Simulation summary

crystal, symmetry, functional, result
Pt2PdSi, Cmcm, DFT (r2SCAN), number of electrons in occupied 5d states per Pt atom 9.0; occupied Pt 5d band centre relative to E_F -3.73 eV; number of electrons in occupied 4d states per Pd atom 9.3; occupied Pd 4d band centre relative to E_F -2.81 eV; number of electrons in occupied 3p states per Si atom 2.7; occupied Si 3p band centre relative to E_F -5.39 eV
Ca₃OTe₂, C2/c, r²SCAN+rVV10, number of electrons in occupied 2p states per O atom 5.4; centroid of the occupied O 2p PDOS (E_VBM = 0) -2.43 eV; number of electrons in occupied 5s states per Te atom 1.8; centroid of the occupied Te 5s PDOS (E_VBM = 0) -9.87 eV; number of electrons in occupied 5p states per Te atom 5.4; centroid of the occupied Te 5p PDOS (E_VBM = 0) -1.41 eV
Ba₂Sn₄Bi₅, C2/m, r²SCAN+rVV10, number of electrons in occupied 5p states per Ba atom 6.0; occupied Ba 5p band centre relative to E_F -14.22 eV; number of electrons in occupied 5s states per Sn atom 1.7; occupied Sn 5s band centre relative to E_F -6.90 eV; number of electrons in occupied 5p states per Sn atom 2.7; occupied Sn 5p band centre relative to E_F -2.61 eV
Lu₅Pd₂In₄, Pbam, DFT (r2SCAN), number of electrons in occupied 5d states per Lu atom 2.1; occupied Lu 5d band centre relative to E_F -2.47 eV; number of electrons in occupied 4f states per Lu atom 14; occupied Lu 4f band centre relative to E_F -5.33 eV; number of electrons in occupied 4d states per Pd atom 9.2; occupied Pd 4d band centre relative to E_F -3.80 eV
Nb4V2In3C3, C2/c, DFT (r2SCAN), number of electrons in occupied 5p states per In atom 2.2; occupied In 5p band centre relative to E_F -3.42 eV; number of electrons in occupied 2p states per C atom 3.2; occupied C 2p band centre relative to E_F -4.68 eV
YV2Fe10, Immm, DFT (r2SCAN), number of electrons in occupied 4d states per Y atom 2.4; occupied Y 4d band centre relative to E_F -2.40 eV; number of electrons in occupied 3d states per V atom 3.9; occupied V 3d band centre relative to E_F -2.29 eV; number of electrons in occupied 3d states per Fe atom 6.8; occupied Fe 3d band centre relative to E_F -2.60 eV
NbSi, P2₁2₁2₁, DFT (r2SCAN), number of electrons in occupied 4d states per Nb atom 4.4; occupied Nb 4d band centre relative to E_F -2.41 eV; number of electrons in occupied 3p states per Si atom 2.7; occupied Si 3p band centre relative to E_F -3.73 eV
KCuZrTe₂Se, Cmcm, r²SCAN+rVV10, number of electrons in occupied 5s states per Te atom 1.8; occupied Te 5s band centre relative to E_F -11.39 eV; number of electrons in occupied 5p states per Te atom 4.7; occupied Te 5p band centre relative to E_F -2.88 eV; number of electrons in occupied 4p states per Se atom 4.8; occupied Se 4p band centre relative to E_F -3.72 eV
Ta₄GeC₂As, P6̄m2, DFT (r2SCAN), number of electrons in occupied 5d states per Ta atom 3.9; occupied Ta 5d band centre relative to E_F -3.97 eV; number of electrons in occupied 4s states per Ge atom 1.3; occupied Ge 4s band centre relative to E_F -9.27 eV; number of electrons in occupied 4p states per Ge atom 2.9; occupied Ge 4p band centre relative to E_F -3.38 eV
Pd₈GaBi₂, C2/m, DFT (r2SCAN), number of electrons in occupied 6s states per Bi atom 1.7; occupied Bi 6s band centre relative to E_F -11.28 eV; number of electrons in occupied 6p states per Bi atom 3.0; occupied Bi 6p band centre relative to E_F -4.00 eV
ScCo4Sn2Ge4, I-42m, DFT (r2SCAN), number of electrons in occupied 5p states per Sn atom 2.6; occupied Sn 5p band centre relative to E_F -4.32 eV; number of electrons in occupied 4s states per Ge atom 1.5; occupied Ge 4s band centre relative to E_F -9.22 eV; number of electrons in occupied 4p states per Ge atom 2.8; occupied Ge 4p band centre relative to E_F -3.98 eV
La₂Ga₄O₉, Pbam, DFT (r2SCAN), number of electrons in occupied 4p states per Ga atom 0.8; centroid of the occupied Ga 4p PDOS (E_VBM = 0) -3.11 eV; number of electrons in occupied 2p states per O atom 4.9; centroid of the occupied O 2p PDOS (E_VBM = 0) -1.92 eV
Ti₄Bi₃, I4̄3d, DFT (r2SCAN), number of electrons in occupied 3d states per Ti atom 2.9; occupied Ti 3d band centre relative to E_F -1.81 eV; number of electrons in occupied 6s states per Bi atom 1.7; occupied Bi 6s band centre relative to E_F -11.83 eV; number of electrons in occupied 6p states per Bi atom 3.9; occupied Bi 6p band centre relative to E_F -3.56 eV
Ca₃Ag, Cmcm, DFT (r2SCAN), number of electrons in occupied 4d states per Ag atom 9.9; occupied Ag 4d band centre relative to E_F -5.09 eV
clinopyroxene CaZnGe₂O₆, C2/c, DFT (r2SCAN), number of electrons in occupied 3d states per Zn atom 9.9; centroid of the occupied Zn 3d PDOS (E_VBM = 0) -3.65 eV; number of electrons in occupied 4s states per Ge atom 0.5; centroid of the occupied Ge 4s PDOS (E_VBM = 0) -7.42 eV; number of electrons in occupied 4p states per Ge atom 1.0; centroid of the occupied Ge 4p PDOS (E_VBM = 0) -4.35 eV
ZnInF₅, C2/c, DFT (r2SCAN), number of electrons in occupied 2p states per F atom 5.7; centroid of the occupied F 2p PDOS (E_VBM = 0) -2.23 eV
LuGaO₃, P6₃/mmc, DFT (r2SCAN), number of electrons in occupied 5d states per Lu atom 1.2; centroid of the occupied Lu 5d PDOS (E_VBM = 0) -3.01 eV; number of electrons in occupied 4f states per Lu atom 14; centroid of the occupied Lu 4f PDOS (E_VBM = 0) -1.78 eV; number of electrons in occupied 4s states per Ga atom 0.5; centroid of the occupied Ga 4s PDOS (E_VBM = 0) -5.83 eV
ScRuGa2, Fm-3m, DFT (r2SCAN), number of electrons in occupied 4p states per Ga atom 2.1; occupied Ga 4p band centre relative to E_F -3.28 eV
C13H13Cl2NO, P21, r²SCAN+rVV10, number of electrons in occupied 2p states per N atom 3.2; centroid of the occupied N 2p PDOS (E_VBM = 0) -4.41 eV; number of electrons in occupied 3p states per Cl atom 5.1; centroid of the occupied Cl 3p PDOS (E_VBM = 0) -3.34 eV
Gd₂In, P6₃/mmc, DFT (r2SCAN), number of electrons in occupied 5d states per Gd atom 2.1; occupied Gd 5d band centre relative to E_F -1.23 eV; number of electrons in occupied 4f states per Gd atom 7.0; occupied Gd 4f band centre relative to E_F -5.42 eV; number of electrons in occupied 5s states per In atom 1.2; occupied In 5s band centre relative to E_F -5.33 eV
Zr₂ZnSb₃, P4̄m2, DFT (r2SCAN), number of electrons in occupied 5p states per Sb atom 3.6; occupied Sb 5p band centre relative to E_F -2.71 eV
C₁₆H₁₃ClO₃, P1̄, r²SCAN+rVV10, number of electrons in occupied 2p states per C atom 2.7; centroid of the occupied C 2p PDOS (E_VBM = 0) -5.41 eV; number of electrons in occupied 1s states per H atom 0.7; centroid of the occupied H 1s PDOS (E_VBM = 0) -5.99 eV; number of electrons in occupied 2p states per O atom 4.4; centroid of the occupied O 2p PDOS (E_VBM = 0) -4.42 eV
CmIBr2, C2/m, r²SCAN+rVV10, number of electrons in occupied 6d states per curium atom 1.8; number of electrons in occupied 5f states per curium atom 7.1; occupied Cm 5f band center relative to the VBM -2.17 eV; number of electrons in occupied 5p states per I atom 5.2; centroid of the occupied I 5p PDOS (E_VBM = 0) -0.92 eV; number of electrons in occupied 4p states per Br atom 5.3
Co5ZnGa4, P4/mmm, DFT (r2SCAN), number of electrons in occupied 4p states per Ga atom 2.4; occupied Ga 4p band centre relative to E_F -4.62 eV
La₂AuZn, Fm3̄m, DFT (r2SCAN), number of electrons in occupied 3d states per Zn atom 9.9; occupied Zn 3d band centre relative to E_F -7.34 eV
V₂Fe₄GeSi, P4/mmm, DFT (r2SCAN), number of electrons in occupied 3d states per V atom 4.0; occupied V 3d band centre relative to E_F -2.73 eV; number of electrons in occupied 3d states per Fe atom 7.0; occupied Fe 3d band centre relative to E_F -2.41 eV; number of electrons in occupied 4s states per Ge atom 1.4; occupied Ge 4s band centre relative to E_F -10.62 eV
BaSrYCu₄O₈, Amm2, DFT (r2SCAN), number of electrons in occupied 5p states per Ba atom 5.9; occupied Ba 5p band centre relative to E_F -11.39 eV; number of electrons in occupied 4d states per Y atom 1.2; occupied Y 4d band centre relative to E_F -3.88 eV; number of electrons in occupied 3d states per Cu atom 9.2; occupied Cu 3d band centre relative to E_F -2.91 eV
AgIrCl₆, C2, r²SCAN+rVV10, number of electrons in occupied 4d states per Ag atom 9.6; centroid of the occupied Ag 4d PDOS (E_VBM = 0) -3.18 eV; number of electrons in occupied 5d states per Ir atom 7.1; centroid of the occupied Ir 5d PDOS (E_VBM = 0) -3.11 eV; number of electrons in occupied 3p states per Cl atom 5.3; centroid of the occupied Cl 3p PDOS (E_VBM = 0) -2.79 eV
Ni₂Pt₉In, P4/mmm, DFT (r2SCAN), number of electrons in occupied 5p states per In atom 2.1; occupied In 5p band centre relative to E_F -4.88 eV
LaMn₆Ge₆, Amm2, DFT (r2SCAN), number of electrons in occupied 5d states per La atom 2.6; occupied La 5d band centre relative to E_F -3.25 eV; number of electrons in occupied 4f states per La atom 0.2; occupied La 4f band centre relative to E_F -2.09 eV; number of electrons in occupied 3d states per Mn atom 5.7; occupied Mn 3d band centre relative to E_F -2.95 eV
C₂H₁₂O₄S, P2₁/c, r²SCAN+rVV10, number of electrons in occupied 2p states per C atom 3.4; centroid of the occupied C 2p PDOS (E_VBM = 0) -4.82 eV; number of electrons in occupied 1s states per H atom 0.5; centroid of the occupied H 1s PDOS (E_VBM = 0) -5.74 eV; number of electrons in occupied 2p states per O atom 5.0; centroid of the occupied O 2p PDOS (E_VBM = 0) -3.50 eV
La₂Au₃ZnIn₄, P4̄m2, DFT (r2SCAN), number of electrons in occupied 3d states per Zn atom 10; occupied Zn 3d band centre relative to E_F -7.46 eV; number of electrons in occupied 5s states per In atom 1.2; occupied In 5s band centre relative to E_F -5.79 eV; number of electrons in occupied 5p states per In atom 2.4; occupied In 5p band centre relative to E_F -2.71 eV